1. CsMgTiBr6 [C2]: r2SCAN+U+rVV10 quadrupole coupling size (Mg) 0.436 MHz, highest NQR line (Mg) 0.116 MHz, field gradient Vzz (Ti) 8.74 ×10²¹ V/m², field gradient's asymmetry (Ti) 0.30, quadrupole coupling size (Ti) 52.2 MHz, highest NQR line (Ti) 11.1 MHz
2. Mg14TiCu [Amm2]: r²SCAN quadrupole coupling size (Cu) 14.4 MHz, highest NQR line (Cu) 7.29 MHz
3. HfZrTiNi2Pd2As4 [Pm, #6]: r²SCAN quadrupole coupling size (Zr) 9.49 MHz, highest NQR line (Zr) 2.79 MHz, field gradient Vzz (Ti) -1.20 ×10²¹ V/m², field gradient's asymmetry (Ti) 0.52, quadrupole coupling size (Ti) 7.19 MHz, highest NQR line (Ti) 1.50 MHz
4. Mn4CuGaC2 [P-6m2, #187]: r²SCAN quadrupole coupling size (Ga) 40.4 MHz, highest NQR line (Ga) 20.2 MHz, field gradient Vzz (C) 0.34 ×10²¹ V/m², field gradient's asymmetry (C) 0.00
5. SrRu2Ge2 [I4/mmm]: r²SCAN quadrupole coupling size (Ru) 74.9 MHz, highest NQR line (Ru) 22.5 MHz, field gradient Vzz (Ge) 9.99 ×10²¹ V/m², field gradient's asymmetry (Ge) 0.00, quadrupole coupling size (Ge) 47.3 MHz, highest NQR line (Ge) 7.89 MHz
6. Pd2InGa [P21]: r²SCAN quadrupole coupling size (Ga) 28.4 MHz, highest NQR line (Ga) 14.2 MHz
7. CaNbF6 [C2, #5]: r²SCAN quadrupole coupling size (Nb) 93.7 MHz, highest NQR line (Nb) 15.6 MHz
8. Ba2ZnAl4Si3 [P-4m2, #115]: r²SCAN quadrupole coupling size (Zn) 15.5 MHz, highest NQR line (Zn) 4.64 MHz
9. BaCaReN3 [P6_3/mmc, #194]: r²SCAN quadrupole coupling size (Ca) 3.87 MHz, highest NQR line (Ca) 0.830 MHz, field gradient Vzz (Re) 80.5 ×10²¹ V/m², field gradient's asymmetry (Re) 0.00, quadrupole coupling size (Re) 3775 MHz, highest NQR line (Re) 1133 MHz
10. VMnFe4 [P2/c]: r²SCAN quadrupole coupling size (Mn) 6.72 MHz, highest NQR line (Mn) 1.99 MHz
11. Zr(C2O4)(OH)2 [C2/c, #15]: r²SCAN quadrupole coupling size (H) 0.258 MHz, highest NQR line (H) 0.197 MHz, field gradient Vzz (C) 3.64 ×10²¹ V/m², field gradient's asymmetry (C) 0.34
12. AgRh(SO4)2 [C2/m]: r²SCAN quadrupole coupling size (S) 4.69 MHz, highest NQR line (S) 2.35 MHz
13. PdGa6Ge2 [P-62m, #189]: r²SCAN quadrupole coupling size (Ge) 18.0 MHz, highest NQR line (Ge) 2.99 MHz
14. high-pressure rhombohedral potassium chlorate: r²SCAN quadrupole coupling size (Cl) 57.8 MHz, highest NQR line (Cl) 28.9 MHz, field gradient Vzz (O) 18.7 ×10²¹ V/m², field gradient's asymmetry (O) 0.09, quadrupole coupling size (O) 11.6 MHz, highest NQR line (O) 3.46 MHz
15. CrHfF6 [I4/mmm]: r2SCAN+U quadrupole coupling size (Hf) 1348 MHz, highest NQR line (Hf) 289 MHz
16. Zr3Cu2AuAl3 [P-62m, #189]: r²SCAN quadrupole coupling size (Cu) 19.5 MHz, highest NQR line (Cu) 9.73 MHz, field gradient Vzz (Al) -0.79 ×10²¹ V/m², field gradient's asymmetry (Al) 0.54, quadrupole coupling size (Al) 2.81 MHz, highest NQR line (Al) 0.803 MHz
17. UICl2 [Cmcm]: r2SCAN+rVV10 quadrupole coupling size (Cl) 9.73 MHz, highest NQR line (Cl) 4.97 MHz
18. Ba2ZnSc(BO3)3 [P-1]: r²SCAN quadrupole coupling size (Sc) 11.6 MHz, highest NQR line (Sc) 2.42 MHz
19. Sr8InGa2 [C2/m, #12]: r²SCAN quadrupole coupling size (Ga) 15.6 MHz, highest NQR line (Ga) 8.50 MHz
20. Na2BiSbS4 [P2/m, #10]: r²SCAN quadrupole coupling size (Sb) 19.6 MHz, highest NQR line (Sb) 5.84 MHz
21. CaNb2O6 [Pbam]: r²SCAN quadrupole coupling size (Nb) 41.6 MHz, highest NQR line (Nb) 6.56 MHz
22. CaLa2Ag2 [P4/mbm]: r²SCAN quadrupole coupling size (La) 17.0 MHz, highest NQR line (La) 3.62 MHz, field gradient Vzz (Ag) 7.18 ×10²¹ V/m², field gradient's asymmetry (Ag) 0.27
23. Ba2Mg2Zn [C2/c, #15]: r²SCAN quadrupole coupling size (Mg) 3.56 MHz, highest NQR line (Mg) 0.948 MHz, field gradient Vzz (Zn) -1.76 ×10²¹ V/m², field gradient's asymmetry (Zn) 0.23, quadrupole coupling size (Zn) 5.19 MHz, highest NQR line (Zn) 1.54 MHz
24. SrZnHf2N4 [Cmcm, #63]: r²SCAN quadrupole coupling size (Zn) 8.98 MHz, highest NQR line (Zn) 2.52 MHz, field gradient Vzz (Hf) 8.29 ×10²¹ V/m², field gradient's asymmetry (Hf) 0.41, quadrupole coupling size (Hf) 676 MHz, highest NQR line (Hf) 142 MHz